CoCs2O3 [Cmcm]
functional: r2SCAN+rVV10
volume of the unit cell: 521.5 Å³
number of formula units Z: 4

ZnCdS2 [R3m]
functional: DFT (PBEsol)
cell volume (hexagonal axes): 524.6 Å³
number of formula units Z: 6
volume per atom: 21.86 Å³

thallium(I) nitrite [P3_121]
functional: DFT (PBEsol)
unit cell volume (Z = 3): 190.6 Å³

Si2NF5 [P2_1]
functional: r2SCAN+rVV10
unit-cell volume: 430.1 Å³
number of atoms in the cell: 32

HfGeSi2O8 [I-4m2]
functional: DFT (PBEsol)
unit cell volume: 245.1 Å³
number of formula units Z: 2

Ge4SnC3 [P3m1]
functional: DFT-LDA
unit cell volume: 119.7 Å³
number of formula units Z: 1
volume per atom: 14.96 Å³

Hg6STe5 [P3m1]
functional: Stillinger-Weber (force field)
unit-cell volume: 384.7 Å³
number of formula units Z: 1
volume per atom: 32.06 Å³

Fe2NiKBr8 [P1]
functional: r2SCAN+U+rVV10
cell volume V: 356.9 Å³
number of atoms in the cell: 12

Au2HgSiSSe3 [Cm]
functional: MACE-MPA-0 (machine-learned potential)
conventional cell volume (Z = 2): 422.6 Å³

HfNbNi2 [P21/m]
functional: r2SCAN meta-GGA
volume of the unit cell (Z = 2): 121.6 Å³
volume per atom: 15.20 Å³

Ga2In2Sb3As [P3m1]
functional: PET-MAD-S 1.6 (machine-learned potential)
unit cell volume: 243.3 Å³
number of formula units Z: 1

Ni3LaGe2 [Imma]
functional: r2SCAN meta-GGA
unit-cell volume (Z = 4): 377.0 Å³
volume per atom: 15.71 Å³